| Compound | Symmetry | Functional | Hole mass (harmonic mean over directions) [m_e] |
|---|---|---|---|
| rock-salt RbBr | Fm-3m | r2SCAN meta-GGA | 1.530 |